Simulation summary

formula  space group  case  functional  mean phonon thermal conductivity κ_ph at 300 K calculated using r2SCAN with van der Waals corrections [W m-1 K-1]  lattice contribution to the thermal conductivity along the least conducting axis at 300 K, calculated by solving the BTE with the r²SCAN functional [W m-1 K-1]  highest-to-lowest directional ratio of lattice thermal conductivity κ_l at 300 K obtained by solving the BTE with r2SCAN force constants  average relative linewidth ⟨Γ/ω⟩ at 300 K from the r2SCAN phonon Boltzmann equation [%]  off-diagonal fraction κ_OD/κ_L at 300 K (BTE, r2SCAN) [%]
Os3Ge4As3  Im-3m  temperature: 300  Boltzmann equation in r2SCAN+rVV10  13.4  13.43  1.00  0.32  2.46
GaZnAsS  R3m  temperature: 300  Boltzmann equation in r2SCAN+rVV10  21.4  18.80  1.21  1.48  1.49